Calculated properties

tetragonal BeZn₂BaO₄ in I4̄2m was studied in DFT (r2SCAN), where its ρ_calc equals 5.83 g/cm3, its decomposition energy (negative if stable) equals 169 meV per atom and its cohesive energy (E_coh) equals 4.61 eV atom⁻¹.

Within r2SCAN+rVV10, rhombohedral GdIBr in R3m is found to have a ρ_calc of 6.09 g/cm3, a decomposition energy (negative if stable) of 13 meV per atom and a cohesive energy (E_coh) of 4.15 eV atom⁻¹.

Within DFT (r2SCAN), tetragonal Co₂Fe₈Ba₅As₁₀ in I4/m is found to have a ρ_calc of 6.24 g/cm3, a decomposition energy (negative if stable) of 17 meV per atom, a cohesive energy (E_coh) of 4.10 eV atom⁻¹ and a density of states at the Fermi energy of 0.12 per eV per atom.

rhombohedral Sn₂SbTe₂ in R3m was studied in r2SCAN+rVV10, where its ρ_calc equals 6.40 g/cm3, its decomposition energy (negative if stable) equals 12 meV per atom and its cohesive energy (E_coh) equals 3.16 eV atom⁻¹.

Within r2SCAN+rVV10, HgReCl6 in R3 is found to have a ρ_calc of 4.84 g/cm3, a decomposition energy (negative if stable) of -18 meV per atom and a cohesive energy (E_coh) of 2.97 eV atom⁻¹.

Within DFT (r2SCAN), alpha-W₂La₂O₉ is found to have a ρ_calc of 7.47 g/cm3, a decomposition energy (negative if stable) of -24 meV per atom and a cohesive energy (E_coh) of 6.83 eV atom⁻¹.

Within DFT (r2SCAN), orthorhombic Cs₃PO₄ in Pnma is found to have a ρ_calc of 4.63 g/cm3, a decomposition energy (negative if stable) of -178 meV per atom and a cohesive energy (E_coh) of 4.45 eV atom⁻¹.

Within DFT (r2SCAN), TbHI2 in R3m is found to have a ρ_calc of 6.13 g/cm3 and a decomposition energy (negative if stable) of -41 meV per atom.